r2SCAN gives CsAuGa2 in Cmcm, No. 63 an ε′(633 nm) of -2.2 and an Im(ε) at 633 nm of 9.2.
HSE06 + SOC gives SrTa2N4 in Cmcm, No. 63 a relaxation-time-normalized electrical conductivity of the undoped crystal parallel to the a axis at 600 K of 0.00015 ×10¹⁸ per Ω m s, a relaxation-time-normalized electrical conductivity of the undoped crystal parallel to the a axis at 900 K of 0.013 ×10¹⁸ per Ω m s, a relaxation-time-normalized electrical conductivity of the undoped crystal parallel to the b axis at 600 K of 6.7e-05 ×10¹⁸ per Ω m s, a relaxation-time-normalized electrical conductivity of the undoped crystal parallel to the b axis at 900 K of 0.0056 ×10¹⁸ per Ω m s, a conductivity-to-relaxation-time ratio (undoped, c direction, 600 K) of 7.6e-05 ×10¹⁸ per Ω m s and a conductivity-to-relaxation-time ratio (undoped, c direction, 900 K) of 0.0056 ×10¹⁸ per Ω m s.
r2SCAN predicts that CaMg7 in P-6m2, No. 187 has a ħω_p of 4.97 eV, an RMS Fermi velocity of 7.12 ×10⁵ m/s, a resistivity–mean free path product (ρλ) of 14.9 ×10⁻¹⁶ Ω m², a lowest Drude plasma frequency of 4.30 eV, a maximum plasma frequency of 5.27 eV and a figure of merit ρλ along the optimal transport axis of 13.6 ×10⁻¹⁶ Ω m².
AM05 predicts that SrBaO4 in C2/m has an average volume per atom of 15.1 Å^3/atom.
PET-OMat-S (machine-learned potential) predicts that KLi2As in R3m, No. 160 has a c44 of 2.39 GPa and a polycrystalline Poisson's ratio ν (Hill average) of 0.255.
HSE06 predicts that K2AuO2 in I4/mmm has a maximum absolute local magnetic moment on O (atomic-sphere integration) of 0.34 μ_B and a maximum absolute local magnetic moment on Au (atomic-sphere integration) of 0.24 μ_B.
r2SCAN gives YMg6Zr in P-6m2, No. 187 a width of the hyperbolic region of 0.00 eV and an avg. Im ε_inter for λ from 800 to 2500 nm of 36.
HSE06 gives S vacancy in Mg2CdZnS4 in I-42m a (0/+2) transition level above the valence band of 1.84 eV and a (0/+2) transition level below the conduction band of 1.61 eV.
r2SCAN predicts that RbK2PuF6 in P21/c has a nearest-neighbour bond length d(Pu–F) of 2.27 Å, a nearest-neighbour bond length d(K–F) of 2.60 Å and a nearest-neighbour bond length d(Rb–F) of 2.68 Å.
r²SCAN with HSE06 band edges gives a native Al interstitial (Al_i) in theta-AlF3 an acceptor ionization energy (-1/0) of 8.49 eV and a (-1/0) acceptor level below the conduction band of 1.54 eV.
r²SCAN+rVV10 predicts that TlZnGaCl4 in P21/m, No. 11 has a 6s-projected electron count per Tl site in the occupied bands of 2.0, a centre of gravity of the occupied Tl 6s states with respect to the top of the valence band of -3.46 eV, a 6p-projected electron count per Tl site in the occupied bands of 0.7, a 3d-projected electron count per Zn site in the occupied bands of 10, a centre of gravity of the occupied Zn 3d states with respect to the top of the valence band of -5.92 eV and a 4s-projected electron count per Ga site in the occupied bands of 1.9.
HSE06 gives a random alloy of ZnSi0.875Ge0.125N2 in Pna21 a theoretical electronic band gap of 4.71 eV.
r²SCAN+rVV10 predicts that CaMn2Sb2 in P-3m1, No. 164 has a net magnetic moment μ of 0.00 μB/atom.
r2SCAN gives ScNi4Al8 in I4/mmm, No. 139 a perceptual lightness L* of 76, a CIELAB a* of 1, a CIE 1976 b* coordinate of -1 and a C*_ab of 1.
r2SCAN gives Ba3DyRhO6 in R-3c, No. 167 a formation energy per atom of -2.77 eV atom⁻¹.
r2SCAN predicts that V2CoIr2CuAl2 in P-4m2, No. 115 has a nearest-neighbour bond length d(V–Co) of 2.56 Å, a nearest-neighbour bond length d(V–Ir) of 2.56 Å, a nearest-neighbour bond length d(Cu–Al) of 2.57 Å and a nearest-neighbour bond length d(Ir–Al) of 2.57 Å.
r2SCAN gives ordered PdIn0.5Al0.5 in P21, No. 4 a (ρλ)_max (worst transport axis) of 16.7 ×10⁻¹⁶ Ω m².
r²SCAN+rVV10 gives La6Ir2AsSe3 in C2/m, No. 12 a 4s-projected electron count per As site in the occupied bands of 1.5, an As 4s-band center vs. E_F (occupied states) of -10.37 eV, a 4p-projected electron count per As site in the occupied bands of 3.8, an As 4p-band center vs. E_F (occupied states) of -2.34 eV, a 4p-projected electron count per Se site in the occupied bands of 4.6 and a Se 4p-band center vs. E_F (occupied states) of -3.73 eV.
r²SCAN+rVV10 gives AgGe2TeSe2 in Cmc21, No. 36 a free-carrier plasma energy without interband screening of 1.92 eV, a lowest unscreened intraband plasma energy over electric-field directions of 0.84 eV, a lowest bulk plasmon energy of 15.97 eV, a solar absorptance α_s (opaque) of 67 %, a VLT (10 nm film) of 58 % and a width of the hyperbolic region of 0.00 eV.
HSE06 gives CaCeI4 in P2/m, No. 10 a theoretical electronic band gap of 0.00 eV.
r2SCAN gives Ga18Al17Ge2As35 in P1, No. 1 an incompressibility of 74 GPa.
r2SCAN gives the LaZn5 (10-10) surface in P6/mmm, No. 191 (outermost layer half a plane of Zn, subsurface 2 Zn) a work function φ of 4.25 eV.
r²SCAN + SOC gives electrons in KAlH4P4O14 in P-1 a thermopower at 300 K for a doping level of 1e+18 cm⁻³ of -410 μV K⁻¹, a thermopower at 300 K for a doping level of 1e+19 cm⁻³ of -219 μV K⁻¹ and a thermopower at 300 K for a doping level of 1e+20 cm⁻³ of -71 μV K⁻¹.
r²SCAN+U predicts that Fe9Al15O32 in C2, No. 5 has a hydrostatic pressure coefficient of the energy gap of -7.8 meV/GPa, a theoretical change in band gap per unit volumetric strain of 1.59 eV, a volume dependence of the magnetic moment, ∂ln m/∂ln V of 0.07 and an incompressibility K of 204 GPa.
r²SCAN+rVV10 predicts that Na3PaPu3Te8 in R-3m, No. 166 has an electron effective mass in the ab plane of 21 m₀.
r²SCAN+rVV10 predicts that Sr4N2ICl in R-3m, No. 166 has an energy above hull (E_hull) of 4 meV/atom, a cohesive energy of 4.06 eV atom⁻¹, a mass density of 4.56 g/cm3 and a formation energy with SOC of -1.542 eV atom⁻¹.
r2SCAN predicts that Fe2CoSnC in Cmmm, No. 65 has a theoretical electronic band gap of 0.00 eV.
r2SCAN gives ordered Ni3Ge0.2Si0.8 in P4/mmm, No. 123 a 3d-projected electron count per Ni site in the occupied bands of 8.9, a Ni 3d-band center vs. E_F (occupied states) of -2.15 eV, a 4s-projected electron count per Ge site in the occupied bands of 1.5, a Ge 4s-band center vs. E_F (occupied states) of -9.85 eV, a 4p-projected electron count per Ge site in the occupied bands of 3.0 and a Ge 4p-band center vs. E_F (occupied states) of -5.04 eV.
r2SCAN gives RbSr2PuO5 in Immm, No. 71 an electron effective mass along c of 22 m₀.
r2SCAN predicts that the CdZn4Te4S (010) surface in Imm2, No. 44 has a surface energy σ of 0.29 J m⁻².
PBEsol predicts that CsGdO2 in P63/mmc, No. 194 has a mass density of 7.231 g/cm3, an average nearest-neighbor distance ⟨d_NN⟩ of 2.519 Å, a cell parameter a of 3.556 Å, a lattice parameter c of 13.51 Å and an average of the 6 shortest interatomic distances from the Gd site of 2.345 Å.
HSE06 predicts that a native Zr interstitial (Zr_i) in Lu2ZrO5 in Cmcm, No. 63 has a (0/+1) donor level above the valence band of 4.84 eV, a donor ionization energy (0/+1) of 0.96 eV, an acceptor ionization energy (-1/0) of 5.46 eV, a (-1/0) acceptor level below the conduction band of 0.34 eV, a (-2/-1) double acceptor level above the valence band of 5.66 eV and a (-2/-1) double acceptor level below the conduction band of 0.14 eV.